First-principles data

| Compound | Symmetry | Functional | Remark | Result |
|---|---|---|---|---|
| ordered Nb0.8Ta0.2W | #123 | DFT-HSE06 | doubtful: it includes the strain energy of another functional's geometry | energy of formation -0.06 eV per atom |
| Mg4InGaBi2N8 | Pm | MACE-MPA-0 (machine-learned potential) | - | bulk modulus 107 GPa |